{"compound": "La₈GeSe₄S₃", "space_group": "R-3m", "method": "r²SCAN+rVV10", "lightness in the CIE L*a*b* color space": 55, "a* coordinate in CIELAB color space": 0.00, "CIE 1976 b* coordinate": 3, "CIELAB chroma C*": 3}